Task: estimate the HSE result for GaZnNO(010) (Pmc21, No. 26) (16.7 Å film).
Answer: surface electron affinity (EA) 4.06 eV

Task: estimate the HSE result for ZnMnGa4Se8 (P-4).
Answer: calculated energy gap 2.59 eV

Q: What does r²SCAN give for chalcopyrite AlAgS2 (I-42d, No. 122)?
A: The Fröhlich polaron binding energy E_p (hole) is 57 meV and the Fröhlich polaron binding energy E_p (electron) is 23 meV.

Q: What does HSE06+SOC give for the In0.0625Al0.125Ga0.8125N–AlN heterointerface, coherently strained to (0001)-oriented GaN (remark: this method failed a lab check: barrier for holes)?
A: The valence-band offset (first layer minus the second layer) is 0.512 eV.

Q: What does r²SCAN+rVV10 give for TlCsGeTe3 (P-1, No. 2)?
A: The per-atom electron population of the occupied Cs(5p) states is 6.0, the occupied Cs 5p band center relative to the valence band maximum is -8.35 eV, the per-atom electron population of the occupied Tl(6s) states is 1.9, the occupied Tl 6s band center relative to the valence band maximum is -4.58 eV, the per-atom electron population of the occupied Tl(6p) states is 1.2 and the per-atom electron population of the occupied Ge(4s) states is 1.4.

Task: estimate the HSE result for Li4NiRhO6 (C2).
Answer: calculated minimum direct energy gap 1.31 eV

Q: What does r²SCAN+SOC give for a neutral Sn-on-Au antisite (4-fold site) in Ba2Au3Zn4Sn (C222) (30-atom cell, from the pure elements) (remark: doubtful: it includes the strain energy of another functional's geometry)?
A: The energy of formation is 0.11 eV.

Q: What does r²SCAN give for Y3Rh3Ga8 (Immm)?
A: The bulk modulus B is 105 GPa.

Q: What does r²SCAN+rVV10 give for melt-quenched amorphous (HfO2)0.575(Y2O3)0.198(SiO2)0.228 (remark: a learned potential made the glass)?
A: The harmonic specific heat at 100 K is 0.146 kJ/(kg K), the harmonic specific heat at 150 K is 0.218 kJ/(kg K), the harmonic specific heat at 200 K is 0.274 kJ/(kg K), the harmonic specific heat at 250 K is 0.316 kJ/(kg K), the harmonic specific heat at 300 K is 0.348 kJ/(kg K) and the harmonic specific heat at 400 K is 0.390 kJ/(kg K).

Q: What does r²SCAN give for layered RhLiO2 (R-3m, No. 166)?
A: The electron eff. mass (ab plane) is 1.1 m₀ and the effective mass of electrons along the crystallographic c axis is 1.5 m₀.

Q: What does SevenNet-0 (machine-learned potential) give for CaCuO2 (P4/mmm) (+1% uniaxial strain along [100])?
A: The min. optical phonon freq. at Γ (imag. as negative) is 112.5 cm^-1.

Task: estimate the r²SCAN+rVV10 result for C10H10Cl2N2O (P-1).
Answer: distance to the convex hull 336 meV atom⁻¹, atomisation energy per atom 4.75 eV/atom and mass density 1.52 g/cm3

Q: What does r²SCAN give for AlIn5Nb (Pm, No. 6)?
A: The mass density is 6.96 g/cm3, the atomisation energy per atom is 3.22 eV/atom and the density of states at the Fermi level is 0.43 per eV per atom.

Task: estimate the DD-RSH-CAM result for an O-site vacancy in Ga5Lu3O12 garnet (remark: further charges may be stable).
Answer: (2+/+) double donor level above the valence band 3.89 eV, (2+/+) double donor level below the conduction band 2.77 eV, (+/0) donor level above the valence band 4.09 eV and (+/0) donor level below the conduction band 2.57 eV

Q: What does r²SCAN with HSE06 band edges give for a Ca-site vacancy in Ca4GeP4 (P42/nmc, No. 137) (in the growth that favours it most) (remark: further charges may be stable)?
A: The formation energy for E_F in the middle of the band gap is 2.48 eV.

Q: What does r²SCAN+rVV10 give for C7H3AgN2O6 (P21/c)?
A: The C11 is 30.5 GPa, the C12 is 17.5 GPa, the C13 is 35.6 GPa, the C22 is 21.2 GPa, the C23 is 12.9 GPa and the C33 is 88.1 GPa.

Task: estimate the r²SCAN+rVV10 result for a Nb atom occupying a Ge lattice site in kesterite-type ZnCu2GeTe4 (1 in 4).
Answer: M_tot per cell 0.994 Bohr magnetons and largest single-site spin moment (m_max) 0.944 Bohr magnetons

Q: What does r²SCAN give for Fe4Sm2Ba2O11 (Cmmm, No. 65)?
A: The Néel temperature excluding 4f moments is 754 K, the molecular-field ordering temperature without the contribution of the 4f moments is 1090 K, the θ_CW without 4f moments is -1060 K, the bandwidth of spin-wave excitations is 140 meV and the maximum magnon velocity v_max is 48 km/s.

Q: What does r²SCAN give for InGaF4 (Cmcm)?
A: The energy separation ΔE to the next valence band is 0.00 eV.

Q: What does r²SCAN+rVV10 give for BiRhBa2N (P4/mmm, No. 123)?
A: The reflection dip wavelength λ_dip is 470 nm and the reflectance R(λ_dip) is 36 %.

Task: estimate the r²SCAN+U result for NiMgLi2F6 (R3, No. 146).
Answer: Ni local moment 1.76 Bohr magnetons

Q: What does r²SCAN+rVV10 shifted to the HSE06 gap give for Cs2ThBr2Cl4 (C2/m)?
A: The RI at 589 nm (25° from the c axis) is 1.76, the index of refraction for b-polarized light (589 nm) is 1.78 and the refractive index at 589 nm for light polarized at 24° to a is 1.80.

Task: estimate the MACE-MPA-0 (machine-learned potential) result for Ga3InAsSb3 (Cm, No. 8).
Answer: min. optical phonon freq. at Γ (imag. as negative) 32.00 cm^-1

Task: estimate the r²SCAN+SOC result for ZnAuPtPd2 (Cmcm, No. 63).
Answer: atomic volume 15.0 Å3/atom

Q: What does r²SCAN+SOC give for TlNaBr2 (R-3m, No. 166)?
A: The valence-band spin splitting Δ_v is 0.00 meV, the valence-band spin-splitting coefficient α is 0.00 eV Å, the CB spin splitting is 0.00 meV and the coefficient α of the linear-in-k spin splitting in the conduction band is 0.00 eV Å.

Task: estimate the r²SCAN result for Sc4Sb2O (I4/mmm, No. 139).
Answer: absolute value of the nuclear quadrupole coupling constant of oxygen 2.49 MHz and highest NQR transition frequency for O 0.746 MHz

Task: estimate the r²SCAN result for ZnCdHgSe2Te (Cm).
Answer: Cd–neighbour distance averaged over the 4 closest atoms 2.709 Å and Zn–neighbour distance averaged over the 4 closest atoms 2.533 Å

Task: estimate the r²SCAN result for Y3GeO2 (Immm, No. 71).
Answer: bare conduction-electron plasma energy E_p 4.09 eV, lowest unscreened intraband plasma energy over electric-field directions 3.35 eV, energy of the lowest plasmon mode 11.03 eV, total solar absorptance of an opaque surface 54 %, visible light transmission (VLT) through a 10 nm film 55 % and width of the energy range where the principal components of Re ε differ in sign 0.00 eV

Task: estimate the HSE result for AgCaPO4(010) (Cmcm, No. 63) (terminated by a half-occupied layer of O over Ag, from the bulk band edges).
Answer: surface electron affinity (EA) 3.62 eV

Task: estimate the rVV10 result for InGaS2Se (Cmc21) (-0.75% uniaxial strain along [010]).
Answer: min. optical phonon freq. at Γ (imag. as negative) 37.17 cm^-1

Q: What does HSE give for Cs3As5O9 (P31m, No. 157)?
A: The calculated minimum direct energy gap is 4.53 eV and the calculated E_gap with SO coupling is 4.45 eV.

Task: estimate the r²SCAN result for Cd2Si2As3P (C2, No. 5).
Answer: high-frequency relative permittivity 10.89, lowest zone-center optical phonon frequency 55 cm^-1, max. Gamma-point phonon frequency (incl. LO/TO splitting) 467 cm^-1 and 1/ε_∞ − 1/ε_0 0.0172